First-principles data

Sc7In3 in Cmmm; DFT (r2SCAN); cell volume 462.8 Å³; number of atoms in the cell 20
BaSnTi2O6 in Cm; DFT-PBEsol (remark: doubtful: it relaxed to a cell whose proportions differ from the given one's by over 8%); cell volume (20 atoms) 253.0 Å³; volume per atom 12.65 Å³
RhPtPd4 in C2/m; DFT-PBEsol; cell volume (Z = 4) 348.2 Å³
InAs in Immm; PBE+rVV10L; cell volume 93.65 Å³; number of atoms in the cell 4
TaNb3Co2Si4 in C2; DFT-PBEsol; cell volume (20 atoms) 276.6 Å³
rock-salt ZrN in Fm-3m; r²SCAN-L; cell volume (8 atoms) 96.80 Å³
cubic ZnSe; PW91; cell volume 186.9 Å³; number of atoms in the cell 8
ordered Mg0.75Hg0.25O in Cmmm; DFT-PBEsol; cell volume 172.5 Å³; number of atoms in the cell 16; volume per atom 10.78 Å³
AgZn in P4/mmm; DFT (r2SCAN); cell volume 30.98 Å³; number of atoms in the cell 2
zinc-blende GaSb in F-43m; LAK; cell volume 245.0 Å³; number of formula units Z 4; volume per atom 30.63 Å³
HfZr14Nb in Amm2; DFT (r2SCAN); cell volume (Z = 2) 738.2 Å³
PdSi in P4/nmm; DFT (r2SCAN); cell volume (4 atoms) 56.98 Å³
La4Pd10In21 in C2/m; DFT (r2SCAN); cell volume (Z = 2) 1522 Å³
VCr2 in Fd-3m; WC; cell volume (Z = 8) 293.4 Å³
Se2S7 in P1; PBE+D3(BJ) (remark: doubtful); cell volume (9 atoms) 210.5 Å³
SmBS3 in Pna21; DFT (r2SCAN); cell volume 398.2 Å³; number of atoms in the cell 20
La3Ag2Ga3 in Cmcm; DFT (r2SCAN); cell volume 796.5 Å³; number of atoms in the cell 32
Mg4Rh2Ag3 in P-3m1; mBEEF; cell volume (Z = 1) 144.8 Å³
VMo3 in Fm-3m; SevenNet-0 (machine-learned potential); cell volume (16 atoms) 244.0 Å³; volume per atom 15.25 Å³
Ba3NiO4 in R-3; r²SCAN+U; cell volume (hexagonal axes, Z = 6) 889.4 Å³
Zn3S2Te in P3m1; DFT (r2SCAN); cell volume 134.5 Å³; number of formula units Z 1
Ba3SrSn3Si in Imm2; DFT-PBEsol; cell volume 560.3 Å³; number of formula units Z 2; volume per atom 35.02 Å³
Y2Cu2Te in P-6m2; DFT (LDA); cell volume 107.9 Å³; number of formula units Z 1
La2Rh in R-3m; PET-OMat-S (machine-learned potential); cell volume (hexagonal axes, Z = 3) 293.6 Å³
tetragonal NaTaO3; DFT-PBE; cell volume 122.8 Å³; number of atoms in the cell 10
ordered Mg0.4Zn0.6O in R-3m; SevenNet-0 (machine-learned potential); cell volume (hexagonal axes) 298.8 Å³; number of atoms in the cell 30
Ca6Se3S2 in C2/m; DFT-PBEsol; cell volume 570.5 Å³; number of atoms in the cell 22
CaHfO3 in R-3; MACE-MPA-0 (machine-learned potential); cell volume (hexagonal axes, 30 atoms) 413.4 Å³
Ga2Al3Sb5 in C2; PET-OMAD-S (machine-learned potential); cell volume 577.8 Å³; number of formula units Z 2
Zn4C4PN7 in P1; hybrid DFT (HSE06); cell volume 233.4 Å³; number of atoms in the cell 16
Ba2Ti5O9 in P4/mmm; DFT (r2SCAN); cell volume (Z = 1) 196.5 Å³
Mn3Fe5 in Cmm2; MEAM (force field); cell volume 190.9 Å³; number of formula units Z 2; volume per atom 11.93 Å³